Crystal; Symmetry; Case; Functional; Defect formation energy E^f for a mid-gap Fermi level [eV]
ordered Ga0.5Al0.5Sb; R3m, no. 160; point defect Sb_Al, in the growth environment that most promotes this defect; r2SCAN+rVV10 with HSE06 band edges; 1.55
Ag2SnSe3; Imm2, no. 44; point defect Sb_Sn, in the growth environment that most promotes this defect; r2SCAN+rVV10 with HSE06 band edges; 0.53